First-principles data

With r²SCAN, we obtain for ZrGa2 in Imma a magnetic moment of 0.00 μB per atom. With HSE06, we obtain for SrMg2Si2O7 in #63 a magnetic moment of 0.00 μB per atom. Calculations on La3Mg4Cd4 in #166 with r²SCAN (remark: the magnetic order is undecided) yield a magnetic moment of 0.04 μB per atom. Calculations on Li2MgBr4 in #7 with r²SCAN yield a magnetic moment of 0.00 μB per atom. With r²SCAN, we obtain for RbSi2As2 in #12 a magnetic moment of 0.00 μB per atom. Calculations on Ba2PbO3 in #8 with r²SCAN yield a magnetic moment of 0.00 μB per atom. Calculations on Ca4Ga2As2S3 in P-6m2 with r²SCAN yield a magnetic moment of 0.00 μB per atom. With r²SCAN, we obtain for Ti2TaSb in #225 a magnetic moment of 0.00 μB per atom. With r²SCAN, we obtain for RhAuBi4 in #123 a magnetic moment of 0.00 μB per atom. Calculations on NiCu2Pt in #216 with GGA-PBE yield a magnetic moment of 0.09 μB per atom. With r2SCAN+rVV10, we obtain for SbAs3TeS5 in P21 a magnetic moment of 0.00 μB per atom. Calculations on Ni5Os3Ta4Te8 in P1 with r2SCAN+rVV10 yield a magnetic moment of 0.00 μB per atom. With r²SCAN, we obtain for ZrNiBe in #194 a magnetic moment of 0.00 μB per atom. With r²SCAN, we obtain for Ba4Ti2O7 in #12 (remark: the magnetic order is undecided) a magnetic moment of 0.01 μB per atom. With r2SCAN+U+rVV10, we obtain for CoI6 in #88 a magnetic moment of 0.00 μB per atom. Calculations on BaUWO7 in #63 with r2SCAN+rVV10 yield a magnetic moment of 0.00 μB per atom. Calculations on HfSb in P63/mmc with r²SCAN yield a magnetic moment of 0.00 μB per atom. Calculations on Sr2Bi2O2Se3 in #12 with GGA-PBE yield a magnetic moment of 0.00 μB per atom. With r²SCAN, we obtain for Li4AgB4 in #164 a magnetic moment of 0.00 μB per atom. Calculations on Cs2(N3)(OH) in #62 with r²SCAN yield a magnetic moment of 0.00 μB per atom. With r2SCAN+U, we obtain for post-perovskite NaCoF3 a magnetic moment of 0.00 μB per atom. Calculations on TaPb in #123 with r2SCAN+rVV10 yield a magnetic moment of 0.00 μB per atom. Calculations on NH4GeBr3 in R3m with r2SCAN+D4 yield a magnetic moment of 0.00 μB per atom. With GGA-PBE, we obtain for Pd3Tl in I4/mmm a magnetic moment of 0.00 μB per atom.